Computed values

DFT-r2SCAN run on Sc₃Se₂ [R3̄m] finished: ΔE_hull = 43 meV/atom, E_coh per atom = 4.85 eV atom⁻¹, DOS at the Fermi level = 0.50 per eV per atom, bare Sommerfeld coefficient = 5.90 mJ/(mol K²), mass density = 4.45 g/cm3
r²SCAN+U+rVV10 run on Ni(O2)Cl [P-1] finished: ΔE_hull = 159 meV/atom, DOS at the Fermi level = 0.36 per eV per atom, bare Sommerfeld coefficient = 3.40 mJ/(mol K²), mass density = 3.68 g/cm3
DFT-r2SCAN run on BaMgSn [P4/nmm] finished: ΔE_hull = 0.0 meV/atom, E_coh per atom = 3.03 eV atom⁻¹, DOS at the Fermi level = 0.09 per eV per atom, bare Sommerfeld coefficient = 0.60 mJ/(mol K²), mass density = 4.67 g/cm3, DFT+SOC formation energy = -0.701 eV atom⁻¹
DFT-r2SCAN run on Hf₄FeNi [I422] finished: ΔE_hull = 70 meV/atom, E_coh per atom = 5.96 eV atom⁻¹, DOS at the Fermi level = 0.96 per eV per atom, bare Sommerfeld coefficient = 13.56 mJ/(mol K²), mass density = 12.71 g/cm3, DFT+SOC formation energy = -0.169 eV atom⁻¹
DFT-r2SCAN run on VMoRh₆ [P4/mmm] finished: ΔE_hull = 29 meV/atom, E_coh per atom = 5.68 eV atom⁻¹, DOS at the Fermi level = 0.61 per eV per atom, bare Sommerfeld coefficient = 11.52 mJ/(mol K²), mass density = 11.54 g/cm3
DFT-r2SCAN run on Ba4PtIn [P21/m] finished: ΔE_hull = 70 meV/atom, E_coh per atom = 3.22 eV atom⁻¹, DOS at the Fermi level = 0.88 per eV per atom, bare Sommerfeld coefficient = 12.42 mJ/(mol K²), mass density = 5.78 g/cm3, DFT+SOC formation energy = -0.491 eV atom⁻¹
r²SCAN+rVV10 run on Ca2SnS [R-3m] finished: ΔE_hull = 127 meV/atom, E_coh per atom = 4.24 eV atom⁻¹, DOS at the Fermi level = 0.17 per eV per atom, bare Sommerfeld coefficient = 1.60 mJ/(mol K²), mass density = 3.58 g/cm3, DFT+SOC formation energy = -1.502 eV atom⁻¹
DFT-r2SCAN run on Cu₆Zn₅In [Cmmm] finished: ΔE_hull = 32 meV/atom, E_coh per atom = 2.83 eV atom⁻¹, DOS at the Fermi level = 0.23 per eV per atom, bare Sommerfeld coefficient = 6.6 mJ/(mol K²), mass density = 8.67 g/cm3
r²SCAN+rVV10 run on La₃AuTe₂ [C2/m] finished: ΔE_hull = 43 meV/atom, E_coh per atom = 5.06 eV atom⁻¹, DOS at the Fermi level = 0.89 per eV per atom, bare Sommerfeld coefficient = 12.60 mJ/(mol K²), mass density = 7.38 g/cm3, DFT+SOC formation energy = -1.486 eV atom⁻¹
DFT-r2SCAN run on HfFe₄In [F4̄3m] finished: ΔE_hull = 32 meV/atom, E_coh per atom = 4.68 eV atom⁻¹, DOS at the Fermi level = 1.06 per eV per atom, bare Sommerfeld coefficient = 15.00 mJ/(mol K²), mass density = 9.89 g/cm3, DFT+SOC formation energy = -0.109 eV atom⁻¹
DFT-r2SCAN run on Na₃NpV₂Se₆ [C2/m] finished: ΔE_hull = 0.0 meV/atom, E_coh per atom = 4.04 eV atom⁻¹, DOS at the Fermi level = 0.67 per eV per atom, bare Sommerfeld coefficient = 19.0 mJ/(mol K²), mass density = 5.36 g/cm3, DFT+SOC formation energy = -1.365 eV atom⁻¹
DFT-r2SCAN run on Ca2CuAuN [P21/m] finished: ΔE_hull = 86 meV/atom, E_coh per atom = 3.90 eV atom⁻¹, DOS at the Fermi level = 0.48 per eV per atom, bare Sommerfeld coefficient = 5.60 mJ/(mol K²), mass density = 6.01 g/cm3, DFT+SOC formation energy = -0.651 eV atom⁻¹
DFT-r2SCAN run on Ba₃PdIn₃Sn₂ [P6̄2m] finished: ΔE_hull = 103 meV/atom, E_coh per atom = 3.29 eV atom⁻¹, DOS at the Fermi level = 0.57 per eV per atom, bare Sommerfeld coefficient = 12.06 mJ/(mol K²), mass density = 6.49 g/cm3, DFT+SOC formation energy = -0.631 eV atom⁻¹
DFT-r2SCAN run on Mg₂Pd₄CuSb [R3̄m] finished: ΔE_hull = 46 meV/atom, E_coh per atom = 3.81 eV atom⁻¹, DOS at the Fermi level = 0.32 per eV per atom, bare Sommerfeld coefficient = 6.08 mJ/(mol K²), mass density = 8.75 g/cm3, DFT+SOC formation energy = -0.518 eV atom⁻¹
DFT-r2SCAN run on Ca2MgRh2 [P4/mbm] finished: ΔE_hull = 43 meV/atom, E_coh per atom = 3.73 eV atom⁻¹, DOS at the Fermi level = 0.31 per eV per atom, bare Sommerfeld coefficient = 3.60 mJ/(mol K²), mass density = 4.86 g/cm3
DFT-r2SCAN run on LaSc2Ni9 [P63/mmc] finished: ΔE_hull = 0.0 meV/atom, E_coh per atom = 4.85 eV atom⁻¹, DOS at the Fermi level = 0.87 per eV per atom, bare Sommerfeld coefficient = 24.7 mJ/(mol K²), mass density = 7.70 g/cm3
DFT-r2SCAN run on V₂FeRh₃ [Cmmm] finished: ΔE_hull = 0.0 meV/atom, E_coh per atom = 5.44 eV atom⁻¹, DOS at the Fermi level = 0.60 per eV per atom, bare Sommerfeld coefficient = 8.40 mJ/(mol K²), mass density = 9.67 g/cm3
DFT-r2SCAN run on Sc3GaB4 [Pmmm] finished: ΔE_hull = 65 meV/atom, E_coh per atom = 5.74 eV atom⁻¹, DOS at the Fermi level = 0.28 per eV per atom, bare Sommerfeld coefficient = 5.20 mJ/(mol K²), mass density = 4.27 g/cm3
DFT-r2SCAN run on Hf₄Rh₅Pt [C2/m] finished: ΔE_hull = 13 meV/atom, E_coh per atom = 6.82 eV atom⁻¹, DOS at the Fermi level = 0.32 per eV per atom, bare Sommerfeld coefficient = 7.5 mJ/(mol K²), mass density = 14.32 g/cm3, DFT+SOC formation energy = -0.988 eV atom⁻¹
DFT-r2SCAN run on Zr₂Pd₂Au [Cmcm] finished: ΔE_hull = 37 meV/atom, E_coh per atom = 5.31 eV atom⁻¹, DOS at the Fermi level = 0.57 per eV per atom, bare Sommerfeld coefficient = 6.75 mJ/(mol K²), mass density = 10.74 g/cm3, DFT+SOC formation energy = -0.726 eV atom⁻¹
DFT-r2SCAN run on Fe₂Rh₃Pt₄ [C2/m] finished: ΔE_hull = 49 meV/atom, E_coh per atom = 5.57 eV atom⁻¹, DOS at the Fermi level = 0.89 per eV per atom, bare Sommerfeld coefficient = 18.99 mJ/(mol K²), mass density = 15.56 g/cm3, DFT+SOC formation energy = -0.185 eV atom⁻¹
DFT-r2SCAN run on SrNiIrP₂ [I4̄m2] finished: ΔE_hull = 101 meV/atom, E_coh per atom = 4.93 eV atom⁻¹, DOS at the Fermi level = 0.60 per eV per atom, bare Sommerfeld coefficient = 7.05 mJ/(mol K²), mass density = 7.42 g/cm3, DFT+SOC formation energy = -0.854 eV atom⁻¹
DFT-r2SCAN run on NbNiGe [I4/mmm] finished: ΔE_hull = 41 meV/atom, E_coh per atom = 5.48 eV atom⁻¹, DOS at the Fermi level = 0.32 per eV per atom, bare Sommerfeld coefficient = 2.28 mJ/(mol K²), mass density = 8.70 g/cm3
r²SCAN+rVV10 run on Y₈Sb₃PTe₄ [R3̄m] finished: ΔE_hull = 20 meV/atom, E_coh per atom = 5.13 eV atom⁻¹, DOS at the Fermi level = 0.44 per eV per atom, bare Sommerfeld coefficient = 16.5 mJ/(mol K²), mass density = 5.90 g/cm3, DFT+SOC formation energy = -1.581 eV atom⁻¹
DFT-r2SCAN run on La3Rh8Au [R-3m] finished: ΔE_hull = 0.0 meV/atom, E_coh per atom = 5.48 eV atom⁻¹, DOS at the Fermi level = 0.69 per eV per atom, bare Sommerfeld coefficient = 19.7 mJ/(mol K²), mass density = 10.77 g/cm3, DFT+SOC formation energy = -0.589 eV atom⁻¹
DFT-r2SCAN run on ScFe₆P₄ [P6̄m2] finished: ΔE_hull = 27 meV/atom, E_coh per atom = 4.69 eV atom⁻¹, DOS at the Fermi level = 0.52 per eV per atom, bare Sommerfeld coefficient = 13.3 mJ/(mol K²), mass density = 6.36 g/cm3
DFT-r2SCAN run on K₂IrS₂ [Immm] finished: ΔE_hull = 64 meV/atom, E_coh per atom = 3.86 eV atom⁻¹, DOS at the Fermi level = 0.46 per eV per atom, bare Sommerfeld coefficient = 5.45 mJ/(mol K²), mass density = 4.62 g/cm3, DFT+SOC formation energy = -0.910 eV atom⁻¹
DFT-r2SCAN run on Sr₂MgPt₃Zn₄ [P4̄m2] finished: ΔE_hull = 49 meV/atom, E_coh per atom = 3.47 eV atom⁻¹, DOS at the Fermi level = 0.42 per eV per atom, bare Sommerfeld coefficient = 9.8 mJ/(mol K²), mass density = 8.67 g/cm3, DFT+SOC formation energy = -0.622 eV atom⁻¹
DFT-r2SCAN run on Sc₂ZrO [Cmmm] finished: ΔE_hull = 40 meV/atom, E_coh per atom = 5.72 eV atom⁻¹, DOS at the Fermi level = 0.89 per eV per atom, bare Sommerfeld coefficient = 8.40 mJ/(mol K²), mass density = 4.65 g/cm3
DFT-r2SCAN run on V₈Ni [I4/mmm] finished: ΔE_hull = 4 meV/atom, E_coh per atom = 4.74 eV atom⁻¹, DOS at the Fermi level = 0.90 per eV per atom, bare Sommerfeld coefficient = 18.99 mJ/(mol K²), mass density = 6.68 g/cm3
DFT-r2SCAN run on MgMn₂Se₄ [Fd3̄m] finished: ΔE_hull = 54 meV/atom, E_coh per atom = 3.54 eV atom⁻¹, DOS at the Fermi level = 0.44 per eV per atom, bare Sommerfeld coefficient = 7.28 mJ/(mol K²), mass density = 4.69 g/cm3
DFT-r2SCAN run on Ag₂AuGa [Pnma] finished: ΔE_hull = 47 meV/atom, E_coh per atom = 3.07 eV atom⁻¹, DOS at the Fermi level = 0.23 per eV per atom, bare Sommerfeld coefficient = 2.20 mJ/(mol K²), mass density = 11.35 g/cm3, DFT+SOC formation energy = -0.072 eV atom⁻¹